B3LYP predicts that SmAlO$_3$ in Pnma, no. 62 (remark: 4f levels left out) has a computed band gap of 6.8 eV.
SCAN predicts that cubic Cs$_2$HfBr$_6$ has a computed band gap of 3.6 eV.